According to DFT-r2SCAN, Be1 Hg4 S4 Se1 [R3m] (remark: doubtful: differences from other cells or methods may come from unequal k-meshes, smearings or other settings) has a lowest Γ-point phonon frequency excluding acoustic modes (imaginary reported as negative) of 11.22 cm^-1.

According to DFT-r2SCAN, Ni6 P1 Sb2 [P-62m] has an electron occupation of the 3p subshell per phosphorus atom of 3.8 and an occupied P 3p band center relative to the Fermi level of -6.35 eV.

At the rVV10 level, O8 Pt1 S1 Se1 [Cm] (remark: doubtful: it relaxed to a cell whose proportions differ from the given one's by over 8%) shows a bulk modulus B of 21 GPa.

According to r2SCAN+rVV10, a film of tetragonal Pt₂Si(101) on hexagonal Hf(10-10) has an ideal work of separation of 4.25 J m-2, a shortest interfacial contact distance of 2.58 angstrom and a ΔΦ (Pt₂Si relative to Hf) of 1.04 eV.

According to DFT-r2SCAN, Ni6 Pt2 V1 [C2/m] has a mean Bader effective charge QB of V of 1.31 e, a mean Bader effective charge QB of Ni of 0.05 e and a mean Bader effective charge QB of Pt of -0.80 e.

According to DSH, Cl4 Cs2 I2 Pd1 [I4/mmm] has a calculated widest band gap in the vicinity of the Fermi level of 1.845 eV and a calculated gap between the highest occupied and lowest unoccupied levels of 1.845 eV.

At the DFT-r2SCAN level, B2 Ga2 H2 O18 P4 Rb2 [P1] shows a bulk modulus B of 77 GPa.

At the DFT-r2SCAN level, SrPd3Rh4O12 [Im-3] shows a mean Bader effective charge QB of Sr of 1.62 e, a mean Bader effective charge QB of Pd of 1.13 e, a mean Bader effective charge QB of Rh of 1.56 e and a mean Bader effective charge QB of O of -0.94 e.

According to DFT-r2SCAN, Y4CoAl [F-43m] has a number of electrons per f.u. not assigned to any atom of 0.26.

At the DFT-r2SCAN level, Ga5 Ru6 Sc1 [Immm] shows a ⟨V_Bader⟩(Sc) of 9.2 Å3, a ⟨V_Bader⟩(Ru) of 16.8 Å3 and a ⟨V_Bader⟩(Ga) of 11.4 Å3.

According to DFT (LDA), Cl2 Ga1 I1 [P-1] (at 2 GPa) has a lowest Γ-point phonon frequency excluding acoustic modes (imaginary reported as negative) of 42.18 cm^-1.

At the r2SCAN + SOC level, valence-band holes in Si1 Te4 Zn2 [I-42m] shows an absolute Seebeck coefficient S(T = 300 K) at doping level N = 1e+18 cm⁻³ of 527 μV K⁻¹, an absolute Seebeck coefficient S(T = 300 K) at doping level N = 1e+19 cm⁻³ of 331 μV K⁻¹, an absolute Seebeck coefficient S(T = 300 K) at doping level N = 1e+20 cm⁻³ of 152 μV K⁻¹ and an absolute Seebeck coefficient S(T = 300 K) at doping level N = 1e+21 cm⁻³ of 47 μV K⁻¹.

At the r2SCAN+U level, B4 Cr3 O12 Tb1 [R32] shows a minimum B–O interatomic distance of 1.37 angstrom, a minimum Cr–O interatomic distance of 1.96 angstrom and a minimum Tb–O interatomic distance of 2.34 angstrom.

According to HSE06 + SOC, electrons in Li2O2 [C2/m] has an absolute Seebeck coefficient S(T = 600 K) at doping level N = 1e+18 cm⁻³ of -658 μV K⁻¹, an absolute Seebeck coefficient S(T = 600 K) at doping level N = 1e+19 cm⁻³ of -460 μV K⁻¹, an absolute Seebeck coefficient S(T = 600 K) at doping level N = 1e+20 cm⁻³ of -265 μV K⁻¹ and an absolute Seebeck coefficient S(T = 600 K) at doping level N = 1e+21 cm⁻³ of -95 μV K⁻¹.

According to rVV10, rocksalt titanium nitride has a transverse optical phonon frequency at the Γ point of 496 cm^-1.

At the DFT-r2SCAN level, ordered EuGe₀.₇₅Si₀.₂₅ [Pmm2] shows an ωp of 2.32 eV, a Fermi velocity vF (rms) of 2.73 ×10⁵ m/s, a ρλ of 28.9 ×10⁻¹⁶ Ω m², a minimum plasma energy ħω_p of 1.66 eV, a largest intraband plasma frequency of 2.85 eV and a ρ × λ (best axis) of 19.3 ×10⁻¹⁶ Ω m².

According to GW (G0W0@r2SCAN), lithium chromium oxide [C2/m] has a calculated energy gap of 4.2 eV.

At the r2SCAN+rVV10 level, K2GeSeS2 [P-1] shows a minimum Ge–S interatomic distance of 2.16 angstrom, a minimum Ge–Se interatomic distance of 2.29 angstrom and a minimum K–S interatomic distance of 3.20 angstrom.

At the DFT-r2SCAN level, corundum-type In2O3 [R-3c] shows an αe of 0.879, an e⁻ polaron binding energy of 60 meV, a polaron mass for electrons of 0.22 m_0 and an average ħω_LO of 68 meV.

At the DFT-r2SCAN level, thallium hexafluoroantimonate [R-3m] shows a shear modulus G of 7.6 GPa, a Young's modulus of 20.3 GPa, a transverse contraction ratio of 0.34, a calculated density of 5.46 g/cm³, a bulk modulus B of 21.0 GPa and a universal anisotropy index (5G_V/GR + KV/KR − 6) of 1.8.

At the DFT-r2SCAN level, Na3 O4 Zn2 [Pnnm] shows an ωp of 1.68 eV, a Fermi velocity vF (rms) of 1.88 ×10⁵ m/s, a ρλ of 34.5 ×10⁻¹⁶ Ω m², a minimum plasma energy ħω_p of 0.44 eV, a largest intraband plasma frequency of 2.67 eV and a ρ × λ (best axis) of 14.2 ×10⁻¹⁶ Ω m².

According to DFT-r2SCAN, AgGaSn [Imm2] has a density of states at the Fermi level with spin-orbit coupling of 0.27 per eV per atom.

At the HSE06 + SOC level, Zn0.9375Mg0.0625Se/AlAs on GaAs0.4375P0.5625(110) shows a valence band offset (Zn₀.₉₃₇₅Mg₀.₀₆₂₅Se relative to AlAs) of -0.617 eV, a calculated Eg(Zn₀.₉₃₇₅Mg₀.₀₆₂₅Se) of 2.37 eV and a calculated Eg(AlAs) of 1.65 eV.

At the r2SCAN+rVV10 level, a (100)-oriented surface of sulvanite-type copper vanadium telluride (terminated by a half layer of Cu over 2 Te) shows a γ_surf of 0.6 J m-2.

At the DFT-HSE06 level, As1 Cu2 Hf2 P1 Si1 Sn1 [I2₁2₁2₁] shows a calculated energy gap of 0.0 eV.

At the DFT-r2SCAN level, Ag3 Mg2 Zn3 [Pmmm] (remark: metallic, and in good metals electrons carry most of the heat) shows a B/G ratio of 2.95, a longitudinal acoustic velocity of 4.05 km s⁻¹, a speed of sound (transverse waves) of 1.96 km s⁻¹, an average acoustic velocity of 2.20 km s⁻¹, a Debye temperature θD of 258 K and an amorphous limit of the lattice thermal conductivity of 0.69 W/m-K.

According to r2SCAN shifted to the HSE06 gap, Au1 Ca2 P1 [P2₁/m] has a refractive index along the c axis at 589 nm of 3.61, a refractive index along a* (λ = 589 nm) of 4.74 and a n (E ∥ b, λ = 589 nm) of 4.82.

According to DFT-r2SCAN, Al2 Bi1 O8 Sb1 [Cmmm] has an E_form of -2.1 eV per atom.

According to DFT-r2SCAN, Ca1 Ir5 Zr4 [P4/mmm] has a calcium 3d density of states at the Fermi energy per eV per calcium atom of 0.18, a zirconium 4d density of states at the Fermi energy per eV per zirconium atom of 0.53 and an iridium 5d density of states at the Fermi energy per eV per iridium atom of 0.64.

According to r2SCAN+rVV10, Br5 Rb6 [C2/m] has a DOS at the Fermi level of 0.040 per eV per atom.

At the DFT-r2SCAN level, K2Pd(SO4)2 [P-1] (at 300 K) shows a thermal-conductivity-weighted median phonon group velocity of 2.1 km s⁻¹.

At the DFT-r2SCAN level, La2 Ni3 Si1 [Fmmm] shows a width of the energy range where the principal components of Re ε differ in sign of 0.00 eV and a mean imaginary dielectric constant ε₂ due to interband transitions at wavelengths of 800 to 2500 nm of 48.